formula & space group & system & functional & remark & result \\
\hline
TiO$_{2}$ & P4$_{2}$/mnm & diffusion of the F$_\text{O}$-V$_\text{O}$ complex, rutile, 3+ charge state & HSE06 & The guest and the vacancy have formal charges of one sign, so they may repel, and be kept together only by the definition & migration barrier in all three dimensions 1.34 eV; maximum E$_{saddle}$ among steps that move the dopant 0.89 eV \\
BN & F$\bar{4}$3m & diffusion of interstitial P, zinc-blende, 1- charge state & HSE06 & The r2SCAN search in the smaller supercell gave a path whose top lies 0.3 eV above this path's highest saddle in that same cell & migration barrier in all three dimensions 5.74 eV \\
SnO$_{2}$ & P4$_{2}$/mnm & diffusion of interstitial Ru, rutile, 3+ charge state, unpaired electrons: 1 & HSE06 & r2SCAN's barrier changed by -0.32 eV from the smaller supercell to the larger, so it may not be converged in the cell's size; If the spin changes on the way, to 3 unpaired electrons, the barrier in r2SCAN could be as low as 1.95 eV; If the spin changes on the way, to 3 unpaired electrons, the barrier in HSE06 could be as low as 2.03 eV & migration energy barrier along the [1 $\bar{1}$ 0] direction 2.35 eV \\
KI & - & I vacancy migration, rock-salt, 1+ charge state & RPA+ on HSE06's orbitals & - & E$_{mig}$ for a single NN jump of 5.02 Å 0.70 eV \\
ZrO$_{2}$ & - & diffusion of the S$_\text{O}$-V$_\text{O}$ complex, monoclinic, 2+ charge state & HSE06 & this method missed its lab check & diffusion barrier in the (1 0 0) plane 2.32 eV \\
ZnO & - & Ag migration by the interstitial mechanism, wurtzite, charge +1 & RPA+ on r2SCAN's orbitals & this method missed its lab check & diffusion barrier in the (0 0 1) plane 0.47 eV \\
ZnS & - & Mg migration by the interstitial mechanism, zinc-blende, charge +2 & HSE06 & this method missed its lab check & migration energy for three-dimensional diffusion 0.95 eV \\
Si$_{3}$N$_{4}$ & P6$_{3}$/m & diffusion of interstitial Ta, β-phase, 2+ charge state, unpaired electrons: 3 & r2SCAN & - & migration energy barrier along the [0 0 1] direction 1.79 eV \\